{"compound": "SnCN₂", "space_group": "R3̄m, no. 166", "method": "optB88-vdW", "unit cell volume (hexagonal axes) [Å³]": 201.8, "number of formula units Z": 3}
{"compound": "In₃AgY₃", "space_group": "C2/m, no. 12", "method": "r2SCAN", "unit cell volume [Å³]": 738.6, "number of atoms in the cell": 28}
{"compound": "CdO", "space_group": "P6₃mc, no. 186", "method": "MACE-MPA-0 (machine-learned potential)", "unit cell volume (Z = 8) [Å³]": 273.2}
{"compound": "La2Ni2In", "space_group": "P4/mbm", "method": "MACE-MPA-0 (machine-learned potential)", "unit cell volume (Z = 2) [Å³]": 228.0}
{"compound": "Zr3Cu4Pb2", "space_group": "P-62m", "method": "SevenNet-l3i5 (machine-learned potential)", "unit cell volume [Å³]": 168.1, "number of formula units Z": 1, "volume per atom [Å³]": 18.68}
{"compound": "Cd₃Sn₂S₂Se₃", "space_group": "R3m, no. 160", "method": "PBEsol", "unit cell volume (hexagonal axes, Z = 3) [Å³]": 684.9}
{"compound": "Al₄CuBSe₈", "space_group": "F4̄3m, no. 216", "method": "r2SCAN", "unit cell volume (56 atoms) [Å³]": 1104}
{"compound": "ZrHf₂N₄", "space_group": "Cmcm, no. 63", "method": "HSE06", "unit cell volume [Å³]": 333.8, "number of formula units Z": 4}